DFT results

According to r2SCAN+rVV10, La4GeAsN [Cmcm] has an E_form of -1.21 eV per atom.
At the DFT (LDA) level, Pd4CoNi [P4/nmm] (remark: doubtful: it includes the strain energy of another functional's geometry) shows an E_form of 0.04 eV per atom.
At the r2SCAN+SOC level, Ga2AlAsTe3 [Cm] shows an E_form of -0.44 eV per atom.
According to DFT-r2SCAN, Li3Y3ZrSe8 [R-3m] has an E_form of -1.88 eV per atom.
At the DFT-r2SCAN level, La3NbO7 [Cmcm] shows an E_form of -3.58 eV per atom.
At the DFT-HSE06 level, HfZrIn [I4mm] shows an E_form of -0.24 eV per atom.
According to DFT-HSE06, SrGa2(SeO3)4 [P-1] has an E_form of -1.38 eV per atom.
At the DFT-r2SCAN level, TaCo2Cu [I4/mmm] shows an E_form of -0.07 eV per atom.
At the r2SCAN+rVV10 level, Ba4Cu [Cmce] shows an E_form of 0.03 eV per atom.
At the DFT-r2SCAN level, Cs2GaH3P4O14 [P21/c] shows an E_form of -2.17 eV per atom.
At the DFT-r2SCAN level, LaNiCuGe2 [P4/nmm] shows an E_form of -0.67 eV per atom.
At the PET-MAD-S 1.6 (machine-learned potential) level, TiRh2Li [P4/mmm] shows an E_form of -0.70 eV per atom.
According to DFT-r2SCAN, Ni2Ru [C2/m] has an E_form of 0.11 eV per atom.
According to PET-OMat-S (machine-learned potential), In8Bi7P [F-43m] has an E_form of 0.03 eV per atom.
At the DFT-PBEsol level, InGaY4Sb6 [Cm] shows an E_form of -0.50 eV per atom.
According to DFT-PBEsol, L21 Mn2VAl has an E_form of -0.28 eV per atom.
According to DFT-r2SCAN, Cs4CdGe2O7 [P-1] has an E_form of -1.76 eV per atom.
At the r2SCAN+rVV10 level, Cs2GeCl6 [Fm-3m] shows an E_form of -1.74 eV per atom. Experimentally, it has a formation enthalpy of -1451 kJ/mol (single crystal, 298 K).
According to DFT-r2SCAN, Ta4C3SCl [P3m1] has an E_form of -0.86 eV per atom.
At the DFT-r2SCAN level, Sc8P3Te4Se [R-3m] shows an E_form of -1.59 eV per atom.
At the DFT-r2SCAN level, ordered Ba0.5Sr0.5Mg [P4/mmm] shows an E_form of -0.04 eV per atom.
At the DFT-r2SCAN level, VRuRhGa [F-43m] shows an E_form of -0.54 eV per atom.
According to DFT-r2SCAN, KRh4Ge6 [I-42m] has an E_form of -0.37 eV per atom.
According to DFT-HSE06, Pb2Sn2SeSTe2 [Pm] has an E_form of -0.41 eV per atom.
According to DFT-HSE06, Ag5Al4 [Immm] (remark: doubtful: it includes the strain energy of another functional's geometry) has an E_form of -0.01 eV per atom.
According to r2SCAN+rVV10, Na3UGe2Te6 [C2/m] has an E_form of -0.70 eV per atom.
At the DFT-r2SCAN level, Sr3ZrO5 [P-1] shows an E_form of -3.27 eV per atom.
At the B3LYP level, orthorhombic YFeO3 [Pnma] shows an E_form of -2.87 eV per atom.
At the r2SCAN+rVV10 level, Ba4BiSe2 [I41/amd] shows an E_form of -1.70 eV per atom.
According to DFT-HSE06, LiAgZnGeTe4 [I-4] has an E_form of -0.43 eV per atom.
At the DFT-r2SCAN level, BaRh2Ge2As4 [P2/m] (no spin) shows an E_form of -0.38 eV per atom.
At the r2SCAN+rVV10 level, Ba2BiSb2 [Immm] shows an E_form of -1.02 eV per atom.